Computed values

r2SCAN predicts that ordered Mg0.25Zn0.75Se in I-42m, tetragonal has a magnetic moment per atom of 0.00 μB per atom.

HSE06 predicts that titanium substituting for magnesium in MgO (magnesium oxide) has a no-phonon line energy for electron trapping by the defect in charge state +2 of 3.53 eV, a dFC (electron capture, initial charge state +2) of 1.46 eV, an average phonon energy for electron capture in charge state +2 of 84 meV, a S (Huang–Rhys, lower bound) for e⁻ capture at q = +2 of 17.5, a classical barrier height Eb for radiationless electron capture at defect charge +2 of 0.73 eV and a PL band maximum ħω_max for radiative capture of a CBM electron in charge state +2 of 2.07 eV.

r2SCAN gives LaNiAuGe2 in P4/nmm a C_abs/V of a small sphere in water (400–700 nm) of 17 μm²/μm³ and a C_abs/V of a small sphere in water (700–1350 nm) of 7.1 μm²/μm³.

HSE06 gives the S(2p3/2) photoemission peak of ordered ZnSe0.875S0.125 in F-43m, cubic an electron binding energy with the valence band edge Ev taken as zero of 160.71 eV.

r2SCAN predicts that the Ta-Fe-Ru compound Ta3FeRu2 in Cmmm, orthorhombic has a volume per atom of 15.4 Å^3/atom.

r2SCAN predicts that gold-vacancy-assisted migration of gold-site ruthenium in Au (gold) has a 3D migration energy barrier Em of 1.10 eV, a maximum E_saddle among steps that move the dopant of 1.10 eV, an activation energy for diffusion of 1.55 eV, an energy required to form a vacancy of 0.46 eV and an Eb(sol–vac) (attraction positive) of 0.02 eV.

r2SCAN predicts that HfPdZnIn in F-43m (remark: metallic, and in good metals electrons carry most of the heat) has a Pugh's ratio B/G of 3.86, a longitudinal wave speed cL of 4.04 km/s, a transverse speed of sound of 1.77 km/s, an average sound speed v_avg of 2.00 km/s, a Debye temperature of 230 K and a theoretical minimum κL of 0.63 W/m-K.

r²SCAN+rVV10 predicts that the titanium vanadium telluride TiVTe4 in C2/m, monoclinic has a shortest V–Te bond length of 2.73 Å and a shortest Ti–Te bond length of 2.75 Å.

r2SCAN gives the yttrium titanium tantalum oxide YTi2TaO8 in C2/m, monoclinic an energy above the hull (EAH) of 98 meV/atom, a cohesive energy per atom of 7.03 eV per atom, a crystal density of 5.73 g/cc and a DFT+SOC formation energy of -3.348 eV per atom.

PBEsol gives the Zr-Rh-Ni-Zn compound ZrRhNiZn in F-43m, cubic a softest optical mode frequency at q = 0 (negative if unstable) of 146.9 cm^-1.

r²SCAN+rVV10 gives Na2 Sb1 Se4 Tm1 in P2/m, monoclinic an effective hole mass along a direction 6° from the a axis of 0.23 m_e, a m*h,b of 1.0 m_e and an effective hole mass along a direction tilted 6° from the normal to the a–b plane of 1.2 m_e.

PBEsol gives the tantalum iridium phosphide Ta4Ir5P5 in I-4, tetragonal (at 4 GPa) a volume per atom of 17.3 Å^3/atom.

r2SCAN gives B6 N1 P5 in Pmm2, orthorhombic a me* of 0.36 m_e.

r2SCAN gives the Mn-Pd-Al compound MnPd4Al5 in P4/mmm, tetragonal a number of 3d electrons per manganese atom in filled states of 5.8, a Mn 3d-band center vs. EF (occupied states) of -2.58 eV, a number of 4d electrons per palladium atom in filled states of 9.4, a Pd 4d-band center vs. EF (occupied states) of -4.18 eV, a number of 3p electrons per aluminum atom in filled states of 2.2 and an Al 3p-band center vs. EF (occupied states) of -4.21 eV.

r2SCAN gives the Sr-Ag-Sn compound SrAg9Sn2 in R-3m, rhombohedral a ρ × λ (worst axis) of 23.7 ×10⁻¹⁶ Ω m².

r²SCAN+rVV10 shifted to the HSE06 gap predicts that the potassium samarium neptunium sulfide K4Sm3NpS8 in R-3m, rhombohedral has an ordinary-ray index of refraction at a wavelength of 589 nm of 2.56 and a refractive index for 589 nm light polarised parallel to the c-axis of 2.15.